Calculated properties

[r2SCAN+rVV10] potassium thioarsenite (P213): K root mean square displacement (1D RMSD) at 0 K = 0.067 Å, As root mean square displacement (1D RMSD) at 0 K = 0.051 Å, S root mean square displacement (1D RMSD) at 0 K = 0.063 Å
[r²SCAN] chromium heminitride (P-31m): Cr root mean square displacement (1D RMSD) at 0 K = 0.039 Å, N root mean square displacement (1D RMSD) at 0 K = 0.051 Å
[r2SCAN+rVV10] α-stannous telluride: Sn root mean square displacement (1D RMSD) at 0 K = 0.047 Å, Te root mean square displacement (1D RMSD) at 0 K = 0.042 Å
[r²SCAN] zinc tantalate (P321): Zn root mean square displacement (1D RMSD) at 0 K = 0.042 Å, Ta root mean square displacement (1D RMSD) at 0 K = 0.027 Å, O root mean square displacement (1D RMSD) at 0 K = 0.053 Å
[r2SCAN+rVV10] AlMg2AgSe4 (I-42m): Ag root mean square displacement (1D RMSD) at 0 K = 0.055 Å, Mg root mean square displacement (1D RMSD) at 0 K = 0.061 Å, Al root mean square displacement (1D RMSD) at 0 K = 0.053 Å, Se root mean square displacement (1D RMSD) at 0 K = 0.046 Å
[r2SCAN+rVV10] germanium triphosphide (R-3m): Ge root mean square displacement (1D RMSD) at 0 K = 0.043 Å, P root mean square displacement (1D RMSD) at 0 K = 0.050 Å
[r2SCAN+U] Mn2ErO5 (Pbam): Er root mean square displacement (1D RMSD) at 0 K = 0.029 Å, Mn root mean square displacement (1D RMSD) at 0 K = 0.035 Å, O root mean square displacement (1D RMSD) at 0 K = 0.052 Å
[r2SCAN+rVV10] HfPbTl2S4 (C2/c): Tl root mean square displacement (1D RMSD) at 0 K = 0.045 Å, Pb root mean square displacement (1D RMSD) at 0 K = 0.040 Å, Hf root mean square displacement (1D RMSD) at 0 K = 0.035 Å, S root mean square displacement (1D RMSD) at 0 K = 0.054 Å
[r²SCAN] PdPr2BaO5 (P4/mbm): Ba root mean square displacement (1D RMSD) at 0 K = 0.040 Å, Pr root mean square displacement (1D RMSD) at 0 K = 0.031 Å, Pd root mean square displacement (1D RMSD) at 0 K = 0.032 Å, O root mean square displacement (1D RMSD) at 0 K = 0.062 Å
[r2SCAN+U] Mn2SrBaO5 (P4/mmm): Ba root mean square displacement (1D RMSD) at 0 K = 0.035 Å, Sr root mean square displacement (1D RMSD) at 0 K = 0.037 Å, Mn root mean square displacement (1D RMSD) at 0 K = 0.036 Å, O root mean square displacement (1D RMSD) at 0 K = 0.057 Å
[r²SCAN] bismuth oxytelluride (I4/mmm): Bi root mean square displacement (1D RMSD) at 0 K = 0.036 Å, O root mean square displacement (1D RMSD) at 0 K = 0.059 Å, Te root mean square displacement (1D RMSD) at 0 K = 0.044 Å
[r²SCAN] ReBa2LiN4 (P21/m): Li root mean square displacement (1D RMSD) at 0 K = 0.082 Å, Ba root mean square displacement (1D RMSD) at 0 K = 0.038 Å, Re root mean square displacement (1D RMSD) at 0 K = 0.029 Å, N root mean square displacement (1D RMSD) at 0 K = 0.062 Å